DFT results

r2SCAN meta-GGA gives Ti₂MoRh intermetallic [P4/mmm] a 3d-projected local density of states at the Fermi level per eV per titanium atom of 0.45, a 4d-projected local density of states at the Fermi level per eV per molybdenum atom of 0.88 and a 4d-projected local density of states at the Fermi level per eV per rhodium atom of 0.25.